DFT results

Task: estimate the r²SCAN result for Y$_{2}$RuPdGa$_{4}$ in #38.
Answer: real part ε$_{1}$ of the complex permittivity for 633 nm light -0.01 and absorptive part ε$_{2}$ of the complex permittivity for 633 nm light 16

Q: What does DD-RSH-CAM give for the sulfur vacancy (V$_{\mathrm{S}}$) in LaPS in #62 (site 4c at 0.01 0.25 0.31)?
A: The (+/2+) level relative to the valence band maximum is 0.68 eV, the (+/2+) level's depth below the conduction band minimum is 0.07 eV, the (0/+) level relative to the valence band maximum is 0.74 eV and the donor ionization energy (0/+) is 0.02 eV.

Q: What does r2SCAN with spin–orbit coupling give for free carriers (electrons) in Cd$_{4}$BeTe$_{5}$ in #82?
A: The Seebeck coefficient S at T = 300 K and doping concentration 1e+18 cm⁻³ is -224 μV K⁻¹, the Seebeck coefficient S at T = 300 K and doping concentration 1e+19 cm⁻³ is -77 μV K⁻¹ and the Seebeck coefficient S at T = 300 K and doping concentration 1e+20 cm⁻³ is -22 μV K⁻¹.

Q: What does r²SCAN give for CaMg2As2 in P-3m1?
A: The elastic constant C$_{11}$ is 113 GPa, the elastic constant C$_{12}$ is 35.5 GPa, the elastic constant C$_{13}$ is 26.1 GPa, the elastic constant C$_{33}$ is 96.0 GPa, the elastic constant C$_{44}$ is 43.4 GPa and the elastic constant C$_{14}$ is -0.3 GPa.